C15 TaCo2 (space group Fd-3m) | PBEsol+SOC | total spin moment 0.66 μB/formula unit
Sr3Cd2Sb4 (space group C2/m) | r2SCAN | total spin moment 0.00 μB/formula unit
Li2SrNb2O7 (space group Cmcm) | r2SCAN | total spin moment 0.00 μB/formula unit
C40 niobium disilicide | r²SCAN+D4 | total spin moment 0.00 μB/formula unit